Calculated properties

Within DFT (r2SCAN), Sc3V2Si3 (space group P63/mcm) is found to have an electrons outside the atoms per formula unit of 0.38.
Cs6TiS4 (space group P63mc) was studied in r2SCAN+rVV10, where its electrons outside the atoms per formula unit equals 0.25.
Within DFT (r2SCAN), Ba₃La (space group P-6m2, #187) is found to have an electrons outside the atoms per formula unit of 0.02.
Ba₄Sr₃ (space group P6/mmm, #191) was studied in DFT (r2SCAN), where its electrons outside the atoms per formula unit equals 0.05.